Simulation summary

According to r2SCAN+rVV10 with HSE06 band edges, a P-for-Si substitution (P_Si) in Hg₂GeSiAs₄ [I4̄, #82] has an ε(+/0) − Ev of 0.09 eV and an Ec − ε(+/0) of 0.00 eV.

At the r2SCAN with HSE06 band edges level, Zn on Sr's site in Sr2ZnPdO5 [Cmc21] (site 4a at 0 0.1 0) shows an ε(2+/0) − Ev of 0.32 eV and an Ec − ε(2+/0) of 1.60 eV.